Computed values

- VPd6Hg (space group P4/mmm): r2SCAN meta-GGA energy above hull 0.0 meV/atom, cohesive energy 3.97 eV/atom, states at Fermi level 0.61 per eV per atom, unenhanced Sommerfeld coefficient 11.60 mJ/(mol K²), density 12.08 g/cm³, formation energy with spin-orbit coupling -0.261 eV/atom
- monoclinic FeTi2Ge2 (space group C2/m, monoclinic): r2SCAN meta-GGA energy above hull 102 meV/atom, cohesive energy 4.83 eV/atom, states at Fermi level 0.49 per eV per atom, unenhanced Sommerfeld coefficient 5.75 mJ/(mol K²), density 6.51 g/cm³
- tetragonal SnCrRh2 (space group I4/mmm, tetragonal): r2SCAN meta-GGA energy above hull 0.0 meV/atom, cohesive energy 4.82 eV/atom, states at Fermi level 0.53 per eV per atom, unenhanced Sommerfeld coefficient 5.00 mJ/(mol K²), density 10.33 g/cm³, formation energy with spin-orbit coupling -0.410 eV/atom
- tetragonal Au3PtZr2 (space group P4mm, tetragonal): r2SCAN meta-GGA energy above hull 0.0 meV/atom, cohesive energy 5.37 eV/atom, states at Fermi level 0.33 per eV per atom, unenhanced Sommerfeld coefficient 4.74 mJ/(mol K²), density 14.58 g/cm³, formation energy with spin-orbit coupling -0.827 eV/atom
- Pt9CuAl2 (space group P4/mmm): r2SCAN meta-GGA energy above hull 27 meV/atom, cohesive energy 5.69 eV/atom, states at Fermi level 0.87 per eV per atom, unenhanced Sommerfeld coefficient 24.6 mJ/(mol K²), density 17.72 g/cm³, formation energy with spin-orbit coupling -0.485 eV/atom
- tetragonal Rh12VTi3 (space group P4/mmm, tetragonal): r2SCAN meta-GGA energy above hull 0.0 meV/atom, cohesive energy 5.86 eV/atom, states at Fermi level 0.68 per eV per atom, unenhanced Sommerfeld coefficient 25.8 mJ/(mol K²), density 10.74 g/cm³
- monoclinic AlGd2Ge2 (space group C2/c, monoclinic): r2SCAN meta-GGA energy above hull 0.0 meV/atom, cohesive energy 4.67 eV/atom, states at Fermi level 0.22 per eV per atom, unenhanced Sommerfeld coefficient 2.60 mJ/(mol K²), density 7.46 g/cm³
- In2Ga2Sn (space group C2/m): r2SCAN meta-GGA energy above hull 114 meV/atom, cohesive energy 2.63 eV/atom, states at Fermi level 0.39 per eV per atom, unenhanced Sommerfeld coefficient 4.55 mJ/(mol K²), density 6.82 g/cm³, formation energy with spin-orbit coupling 0.115 eV/atom
- monoclinic Ga3Nb2Ti4C3 (space group C2/c, monoclinic): r2SCAN meta-GGA energy above hull 2 meV/atom, cohesive energy 6.04 eV/atom, states at Fermi level 0.38 per eV per atom, unenhanced Sommerfeld coefficient 10.8 mJ/(mol K²), density 6.23 g/cm³
- C36 Cr2Ti: r2SCAN meta-GGA energy above hull 91 meV/atom, cohesive energy 3.80 eV/atom, states at Fermi level 0.52 per eV per atom, unenhanced Sommerfeld coefficient 3.69 mJ/(mol K²), density 6.35 g/cm³
- LaRhPtGa2 (space group P4/nmm): r2SCAN meta-GGA energy above hull 92 meV/atom, cohesive energy 5.08 eV/atom, states at Fermi level 0.75 per eV per atom, unenhanced Sommerfeld coefficient 8.85 mJ/(mol K²), density 9.98 g/cm³, formation energy with spin-orbit coupling -0.922 eV/atom
- CeCu6O8I (space group Fm-3m): r2SCAN meta-GGA energy above hull 5 meV/atom, cohesive energy 4.48 eV/atom, states at Fermi level 0.10 per eV per atom, unenhanced Sommerfeld coefficient 3.7 mJ/(mol K²), density 6.36 g/cm³, formation energy with spin-orbit coupling -1.271 eV/atom
- orthorhombic AlMn2 (space group Cmcm, orthorhombic): r2SCAN meta-GGA energy above hull 29 meV/atom, cohesive energy 3.55 eV/atom, states at Fermi level 0.68 per eV per atom, unenhanced Sommerfeld coefficient 4.80 mJ/(mol K²), density 5.34 g/cm³
- monoclinic Ba6SbS2Cl3 (space group C2/m, monoclinic): r2SCAN+rVV10 energy above hull 38 meV/atom, cohesive energy 4.40 eV/atom, states at Fermi level 0.35 per eV per atom, unenhanced Sommerfeld coefficient 9.8 mJ/(mol K²), density 4.54 g/cm³, formation energy with spin-orbit coupling -2.212 eV/atom
- tetragonal Pt4Pd4V (space group I4/mmm, tetragonal): r2SCAN meta-GGA energy above hull 10 meV/atom, cohesive energy 5.12 eV/atom, states at Fermi level 1.17 per eV per atom, unenhanced Sommerfeld coefficient 24.75 mJ/(mol K²), density 15.67 g/cm³, formation energy with spin-orbit coupling -0.245 eV/atom
- Sr2NiCu6Zn (space group C2/m): r2SCAN meta-GGA energy above hull 68 meV/atom, cohesive energy 3.34 eV/atom, states at Fermi level 0.45 per eV per atom, unenhanced Sommerfeld coefficient 10.5 mJ/(mol K²), density 6.22 g/cm³
- rhombohedral Sn4AuIr2 (space group R-3m, rhombohedral): r2SCAN meta-GGA energy above hull 9 meV/atom, cohesive energy 4.63 eV/atom, states at Fermi level 0.36 per eV per atom, unenhanced Sommerfeld coefficient 5.95 mJ/(mol K²), density 11.79 g/cm³, formation energy with spin-orbit coupling -0.236 eV/atom
- orthorhombic RhRuNiNb (space group Pmmm, orthorhombic): r2SCAN meta-GGA energy above hull 14 meV/atom, cohesive energy 6.04 eV/atom, states at Fermi level 0.76 per eV per atom, unenhanced Sommerfeld coefficient 7.16 mJ/(mol K²), density 10.77 g/cm³
- EuCd2Sb2 (space group P-3m1): r2SCAN+rVV10 energy above hull 0.0 meV/atom, cohesive energy 2.75 eV/atom, states at Fermi level 0.07 per eV per atom, unenhanced Sommerfeld coefficient 0.80 mJ/(mol K²), density 7.04 g/cm³, formation energy with spin-orbit coupling -0.621 eV/atom
- monoclinic Pt8NiCo2 (space group C2/m, monoclinic): r2SCAN meta-GGA energy above hull 31 meV/atom, cohesive energy 5.51 eV/atom, states at Fermi level 0.90 per eV per atom, unenhanced Sommerfeld coefficient 23.4 mJ/(mol K²), density 18.32 g/cm³, formation energy with spin-orbit coupling -0.086 eV/atom
- trigonal Ca2KCs3F9 (space group P-3m1, trigonal): r2SCAN meta-GGA energy above hull 60 meV/atom, cohesive energy 4.23 eV/atom, states at Fermi level 0.99 per eV per atom, unenhanced Sommerfeld coefficient 35.1 mJ/(mol K²), density 3.77 g/cm³
- monoclinic Ga2Pt2Pd (space group C2/m, monoclinic): r2SCAN meta-GGA energy above hull 42 meV/atom, cohesive energy 4.85 eV/atom, states at Fermi level 0.25 per eV per atom, unenhanced Sommerfeld coefficient 2.90 mJ/(mol K²), density 13.3 g/cm³, formation energy with spin-orbit coupling -0.597 eV/atom
- tetragonal ordered LaSe0.5S0.5 (space group P4/mmm, tetragonal): r2SCAN+rVV10 energy above hull 22 meV/atom, cohesive energy 5.91 eV/atom, states at Fermi level 0.60 per eV per atom, unenhanced Sommerfeld coefficient 2.84 mJ/(mol K²), density 6.04 g/cm³
- tetragonal Ag4La3Ca (space group P4/mmm, tetragonal): r2SCAN meta-GGA energy above hull 11 meV/atom, cohesive energy 3.44 eV/atom, states at Fermi level 0.80 per eV per atom, unenhanced Sommerfeld coefficient 15.04 mJ/(mol K²), density 6.81 g/cm³
- Sc5CuAl4 (space group P4/mmm): r2SCAN meta-GGA energy above hull 24 meV/atom, cohesive energy 4.27 eV/atom, states at Fermi level 0.53 per eV per atom, unenhanced Sommerfeld coefficient 12.4 mJ/(mol K²), density 3.48 g/cm³
- rhombohedral Au4AgMg2Ca (space group R-3m, rhombohedral): r2SCAN meta-GGA energy above hull 91 meV/atom, cohesive energy 3.26 eV/atom, states at Fermi level 0.31 per eV per atom, unenhanced Sommerfeld coefficient 5.92 mJ/(mol K²), density 10.35 g/cm³, formation energy with spin-orbit coupling -0.500 eV/atom
- Zr6InSn (space group P-6m2): r2SCAN meta-GGA energy above hull 23 meV/atom, cohesive energy 5.31 eV/atom, states at Fermi level 0.55 per eV per atom, unenhanced Sommerfeld coefficient 10.32 mJ/(mol K²), density 7.24 g/cm³, formation energy with spin-orbit coupling -0.339 eV/atom
- tetragonal Y4LiS5 (space group I4/m, tetragonal): r2SCAN meta-GGA energy above hull 4 meV/atom, cohesive energy 5.51 eV/atom, states at Fermi level 0.29 per eV per atom, unenhanced Sommerfeld coefficient 6.9 mJ/(mol K²), density 4.19 g/cm³
- tetragonal Sc5SiS4 (space group I4/m, tetragonal): r2SCAN meta-GGA energy above hull 2 meV/atom, cohesive energy 5.54 eV/atom, states at Fermi level 0.40 per eV per atom, unenhanced Sommerfeld coefficient 9.5 mJ/(mol K²), density 3.46 g/cm³
- trigonal PbAg2Cs3F9 (space group P-3m1, trigonal): r2SCAN meta-GGA energy above hull 16 meV/atom, cohesive energy 3.52 eV/atom, states at Fermi level 0.27 per eV per atom, unenhanced Sommerfeld coefficient 9.8 mJ/(mol K²), density 5.85 g/cm³, formation energy with spin-orbit coupling -2.262 eV/atom
- hexagonal GaMgLi4 (space group P6/mmm, hexagonal): r2SCAN meta-GGA energy above hull 2 meV/atom, cohesive energy 1.99 eV/atom, states at Fermi level 0.35 per eV per atom, unenhanced Sommerfeld coefficient 4.92 mJ/(mol K²), density 1.97 g/cm³
- orthorhombic CoZrHf (space group Fmmm, orthorhombic): r2SCAN meta-GGA energy above hull 87 meV/atom, cohesive energy 5.78 eV/atom, states at Fermi level 0.74 per eV per atom, unenhanced Sommerfeld coefficient 5.22 mJ/(mol K²), density 9.96 g/cm³, formation energy with spin-orbit coupling -0.193 eV/atom